Calculated properties

Within DFT (r2SCAN), Y2TiIr4Ge3 (space group P-4m2) is found to have a minimum iridium–germanium bond distance d$_{min}$ of 2.44 Å, a minimum titanium–iridium bond distance d$_{min}$ of 2.55 Å and a minimum yttrium–germanium bond distance d$_{min}$ of 3.11 Å.

Ag$_{3}$La$_{2}$Sc (space group P4/mmm, tetragonal) was studied in hybrid DFT (HSE06), where its B$_{0}$ equals 57 GPa.

Er$_{3}$Ni$_{6}$Sn$_{5}$ (space group Immm, orthorhombic) was studied in DFT (r2SCAN) (remark: 4f moments left out), where its net magnetic moment μ equals 0.00 μB/atom.

SbSc$_{3}$Se$_{2}$ (space group C2/c, monoclinic) was studied in DFT (r2SCAN), where its λ$_{dip}$ (reflectance) equals 720 nm and its reflectance at the dip equals 24 %.

Within DFT (r2SCAN), LaRhSn5 (space group P4/mmm) (remark: metallic, and in good metals electrons carry most of the heat) is found to have a compressional wave velocity of 3.68 km s⁻¹, a speed of sound (transverse waves) of 1.81 km s⁻¹, a Debye velocity of 2.03 km s⁻¹, a Debye temperature (Θ$_{D}$) of 207 K and a glass limit of κ$_{lat}$ of 0.48 W/m-K.

Within DFT (r2SCAN), Pd8InAl2 (space group C2/m) is found to have a modulus of rigidity (G) of 47.0 GPa, a Young's modulus of elasticity of 129 GPa, a Poisson's ratio of 0.37, a volumetric mass density of 10.2 g/cc, a B of 163 GPa and an A$_{U}$ of 1.1.

Within DFT (r2SCAN), BaGaGeRh$_{2}$ (space group I4mm, tetragonal) is found to have a Drude plasma energy ħΩ_p of 3.75 eV, a root mean square (RMS) electron velocity on the Fermi surface of 5.71 ×10⁵ m/s, a resistivity–mean free path product (ρλ) of 20.8 ×10⁻¹⁶ Ω m², an ω$_{p}$,min of 3.11 eV, an ω$_{p}$,max of 4.78 eV and a figure of merit ρλ along the optimal transport axis of 13.1 ×10⁻¹⁶ Ω m².

As$_{3}$Be$_{4}$Rb (space group P4/mmm, tetragonal) was studied in DFT (r2SCAN), where its mean atomic volume equals 18.1 Å3/atom.

Within DFT (r2SCAN), CoPt$_{5}$ (space group P4/mmm, tetragonal) is found to have a slope of ln(magnetic moment) vs. ln(volume) of 0.92 and a B of 253 GPa.

Within DFT (r2SCAN), B$_{2}$CrFe (space group Pmc2$_{1}$, orthorhombic) is found to have a bulk resistivity times mean free path along the axis where the product is largest of 20.8 ×10⁻¹⁶ Ω m² and a spin polarisation of the current of -32 %.

A vacancy on the ruthenium sublattice (V$_{Ru}$) in Ga$_{3}$Ru (space group P4$_{2}$/mnm, tetragonal) was studied in r²SCAN with HSE06 band edges (remark: further charges may be stable), where its (0/2-) level relative to the valence band maximum equals 0.42 eV and its (0/2-) level's depth below the conduction band minimum equals 0.38 eV.

Within r²SCAN with HSE06 band edges, ZrGe on an InGaP$_{2}$(110) substrate (remark: this method failed its lab check) is found to have an n-SBH of 0.76 eV and a p-SBH of 0.98 eV.